Computed values

| Formula | Space group | Case | Method | Remark | Result |
|---|---|---|---|---|---|
| anatase TiO2 | I41/amd | (H_i + V_Ti) complex | DFT (r2SCAN) | the host may rearrange around v_Ti–H_i(0) | metastable transition level above valence band (0/-1) 1.13 eV |
| cubic diamond (C) | - | (Mg_C + Mg_C) complex | DFT (r2SCAN) | Mg_C–Mg_C(+2) is lower with its parts further apart; Mg_C–Mg_C(+2) may not be converged; a lower state of Mg_C–Mg_C(+2) may be missing | metastable transition level above valence band (+2/+1) 1.70 eV |
| CaF2 | Fm-3m | (H_i + V_F) complex | DFT (r2SCAN) | the atom fills the vacancy | metastable transition level above valence band (+1/0) 2.48 eV |
| wurtzite BeO | P63mc | interstitial H next to interstitial H | hybrid DFT (HSE06) | - | metastable transition level above valence band (+2/+1) 5.54 eV; metastable transition level below conduction band (+2/+1) 4.04 eV; metastable transition level above valence band (+1/0) 2.43 eV; metastable transition level below conduction band (+1/0) 7.14 eV; metastable transition level above valence band (0/-1) 8.56 eV; metastable transition level below conduction band (0/-1) 1.02 eV |
| hafnon (HfSiO4) | - | (V_Hf + P_Si) complex | DFT (r2SCAN) | the host may rearrange around P_Si–v_Hf(+1); P_Si–v_Hf can rearrange into a lower defect | metastable transition level above valence band (+1/0) 0.48 eV |
| cubic Sc2O3 | Ia-3 | (F_O + F_O) complex | PBE0 | - | metastable transition level above valence band (+2/+1) 5.41 eV; metastable transition level above valence band (+1/0) 5.36 eV |
| monoclinic ZrO2 | P21/c | (F_i + C_O) complex | DFT (r2SCAN) | C_O–F_i can rearrange into a lower defect | metastable transition level above valence band (-2/-3) 2.25 eV |
| sapphire (Al2O3) | - | (Zr_Al + Ga_Al) complex | hybrid DFT (HSE06) | - | metastable transition level above valence band (+1/0) 6.15 eV; metastable transition level below conduction band (+1/0) 1.96 eV; metastable transition level above valence band (0/-1) 6.00 eV; metastable transition level below conduction band (0/-1) 2.11 eV |